## CoRuO4 (Cmmm)
DFT-r2SCAN results
total spin moment: 0.00 μB/formula unit

## AuMo6S8 (R-3)
DFT-r2SCAN results
net magnetisation: 0.00 μB per formula unit

## Cu2CaCs3F9 (C2)
r2SCAN+U results
magnetic moment per formula unit: 0.00 μB

## Mo2AmO7F (P2/c)
DFT-r2SCAN results
net magnetic moment: 0.00 μB per formula unit

## ThSbTe (P4/nmm)
r2SCAN+rVV10 results
magnetic moment per formula unit: 0.00 μB

## CuCs3S2 (R-3c)
DFT-r2SCAN results
total magnetic moment: 0.00 μB/formula unit

## CoHf2O5 (Cmcm)
r2SCAN+U results
total magnetization per formula unit: 0.00 μ_B

## Fe3Pd (Pm-3m)
DFT (LDA) results
remark: not the ground state; doubtful: the cells may be in different spin or electronic states, so their differences needn't come from the stated change
net magnetic moment: 4.76 μB per formula unit

## La2Ba2O5 (P-3m1)
r2SCAN+rVV10 results
total spin moment: 0.00 μB per formula unit

## Rh7La2Ge3 (P-6m2)
DFT-r2SCAN results
magnetic moment per formula unit: 0.00 μB

## CoFe3 (P-1)
DFT-r2SCAN results
magnetic moment: 9.79 μB/formula unit

## AgYbGe (P-62m)
DFT-PBEsol results
magnetic moment: 0.00 μB per formula unit

## VTiO3 (R3c)
DFT-PBE results
magnetic moment: 0.00 μB/formula unit

## L12 Rh3Ta (Pm-3m)
r2SCAN+D3 results
total magnetic moment: 0.00 μB per formula unit

## PbCr2MnSe6 (R3)
DFT-PBEsol results
remark: another spin order may be lower
magnetic moment per formula unit: 9.0 μB

## NiAu (R-3m)
DFT-PBEsol results
total magnetic moment: 0.33 μB per formula unit

## InRbH2 (C2/m)
DFT-r2SCAN results
total magnetic moment: 0.00 μB per formula unit

## BiB3O6 (Pca21)
DFT-r2SCAN results
magnetic moment: 0.00 μB per formula unit

## CoPt4Ni4 (I4/mmm)
HISS results
remark: another spin order may be lower
magnetic moment: 7.46 μB per formula unit

## HgEu2SeTe2 (I4/mmm)
DFT-r2SCAN results
remark: another spin order may be lower
total magnetic moment per formula unit: 13.44 μB

## Ti3Na5O8 (R-3m)
r2SCAN+rVV10 results
remark: the magnetic order is undecided
magnetic moment per formula unit: 0.00 μB

## OsZnPb2O6 (I4/m)
DFT-PBEsol results
remark: another spin order may be lower
net magnetic moment: 1.50 μB per formula unit

## AlTi2B6 (P6/mmm)
DFT-r2SCAN results
net moment: 0.00 μB/formula unit

## HgRaO2 (R-3m)
r2SCAN+rVV10 results
magnetic moment per formula unit: 0.00 μB